First-principles data

r²SCAN+U+rVV10 gives monoclinic BiMnCl6 (C2, No. 5) a 6s orbital population per Bi atom (occupied states) of 2.0, a normalized first moment of the occupied Bi 6s projected density of states about the VBM of -9.08 eV, a 6p orbital population per Bi atom (occupied states) of 1.8, a 3d orbital population per Mn atom (occupied states) of 5.1, a normalized first moment of the occupied Mn 3d projected density of states about the VBM of -3.85 eV and a 3p orbital population per Cl atom (occupied states) of 5.4.
r²SCAN gives Ba3Sr6La6Al6Re4O35 (Immm) a formation energy of -3.06 eV per atom.
HSE06 predicts that the Ba vacancy (V_Ba) in norsethite BaMg(CO3)2 (R-3c, No. 167) (remark: further charges may be stable) has a (−1/−2) level relative to the valence band maximum of 0.95 eV and a (−1/−2) level's depth below the conduction band minimum of 5.33 eV.
r²SCAN predicts that the (110) facet of Heusler Ir2MnGa (terminated by Ir2MnGa over Ir2MnGa) has a vacuum work function of 4.92 eV.
HSE06 gives monoclinic MgPb4Te3SSe (Cm, No. 8) a highest phonon frequency at q = 0 for the cell used in the calculation of 193.0 cm^-1 and a mixing enthalpy with respect to C2/m MgPb4S4Se and C2/m MgPb4Te4Se of 21.31 meV/atom.
r²SCAN+rVV10 with HSE06 band edges predicts that a Ni dopant on an Al site (Ni_Al) in orthorhombic AuAlSe2 (Ibam, No. 72) (defect formation energy minimized over growth conditions) has a defect formation energy with EF halfway between the VBM and CBM of 0.14 eV.
r²SCAN+rVV10 predicts that Ba3AgO (C2/m) has a single-crystal elastic constant C44 of 7.4 GPa, a single-crystal elastic constant C55 of 9.0 GPa, a single-crystal elastic constant C66 of 1.1 GPa, a single-crystal elastic constant C15 of 2.4 GPa, a single-crystal elastic constant C25 of 1.4 GPa and a single-crystal elastic constant C35 of 1.4 GPa.
r²SCAN gives orthorhombic La2FeCo3 (Cmcm, No. 63) (remark: metallic, and in good metals electrons carry most of the heat) a ratio of bulk modulus to shear modulus of 2.49, a P-wave velocity VP of 3.61 km s⁻¹, a shear-wave speed cs of 1.85 km s⁻¹, an average sound velocity of 2.07 km s⁻¹, a Debye characteristic temperature of 237 K and a theoretical minimum κL of 0.60 W/m·K.